DFT results

Q: What does LDA give for WGeSi (space group #63)?
A: The volume of the unit cell is 166.6 Å³ and the number of atoms in the cell is 12.

Task: estimate the PBEsol result for MgGa2Te3Se (space group #1).
Answer: cell volume 208.7 Å³ and number of atoms in the cell 7

Q: What does r²SCAN give for lead lanthanum oxide (PbLa2O4) (space group #166)?
A: The conventional cell volume (hexagonal axes) is 355.9 Å³ and the number of atoms in the cell is 21.

Task: estimate the HSE12s result for CaAg5In intermetallic (space group #119).
Answer: cell volume V (Z = 2) 292.0 Å³

Q: What does HSE06 give for Eu2Pd4AsP3 (space group Amm2)?
A: The volume of the unit cell is 354.9 Å³, the number of atoms in the cell is 20 and the volume per atom is 17.75 Å³.

Q: What does HSE06 give for hafnium indium tin nitride (Hf4InSnN2) (space group #187)?
A: The unit-cell volume (Z = 1) is 133.4 Å³.

Task: estimate the HSE06 result for nickel gallium germanide (Ni2Ga2Ge) (space group #12).
Answer: cell volume V (Z = 2) 136.8 Å³

Task: estimate the optB86b-vdW result for Ru11TcO47Br (space group #1).
Answer: unit cell volume (Z = 1) 966.6 Å³

Task: estimate the PBEsol result for MgZn5S3Se3 (space group #156).
Answer: cell volume V 255.7 Å³, number of atoms in the cell 12 and volume per atom 21.31 Å³

Q: What does r²SCAN give for SrZnGa4 intermetallic (space group #191)?
A: The cell volume (6 atoms) is 123.6 Å³.

Q: What does r²SCAN give for TaIr2Zn intermetallic (space group #139)?
A: The unit cell volume (Z = 2) is 118.6 Å³.

Q: What does PET-OMat-S (machine-learned potential) give for FePO4 (space group Cmcm)?
A: The unit cell volume (Z = 4) is 269.3 Å³.

Q: What does r²SCAN give for MgAu6Zn8 intermetallic (space group #148)?
A: The unit cell volume (hexagonal axes, 45 atoms) is 784.8 Å³ and the volume per atom is 17.44 Å³.

Q: What does r²SCAN give for niobium molybdenum carbide (Nb2MoC3) (space group #194)?
A: The volume of the unit cell (Z = 2) is 130.8 Å³ and the volume per atom is 10.90 Å³.

Task: estimate the PET-MAD-S 1.6 (machine-learned potential) result for PbGeMoO6 (space group #149).
Answer: volume of the unit cell (Z = 1) 121.3 Å³

Task: estimate the HSE06 result for Rh2NiAg3 intermetallic (space group #12).
Answer: volume of the conventional unit cell (12 atoms) 184.8 Å³

Task: estimate the r2SCAN+rVV10 result for ScAl4Bi4 intermetallic (space group #11).
Answer: volume of the unit cell 1864 Å³ and number of formula units Z 8

Task: estimate the PBE result for InSi2TaO8 (space group #119).
Answer: unit-cell volume 262.9 Å³, number of formula units Z 2 and volume per atom 10.96 Å³

Task: estimate the r²SCAN result for Zr6InGa intermetallic (space group #200).
Answer: cell volume V 173.3 Å³, number of formula units Z 1 and volume per atom 21.66 Å³

Task: estimate the revTPSS result for Li4Mg8GaAg3 intermetallic (space group #221).
Answer: volume of the unit cell 289.1 Å³, number of formula units Z 1 and volume per atom 18.07 Å³

Q: What does r2SCAN+D4 give for BiSbBr2 (space group #12)?
A: The cell volume is 555.5 Å³ and the number of atoms in the cell is 16.

Task: estimate the MACE-MPA-0 (machine-learned potential) result for Hf3PdCu2Zn3 (space group P-62m).
Answer: conventional cell volume 148.0 Å³ and number of formula units Z 1

Task: estimate the r²SCAN result for baddeleyite-type niobium oxynitride.
Answer: conventional cell volume (Z = 4) 128.6 Å³ and volume per atom 10.72 Å³

Task: estimate the MACE-MPA-0 (machine-learned potential) result for Mg6GeO8 (space group #225).
Answer: unit-cell volume 611.9 Å³ and number of formula units Z 4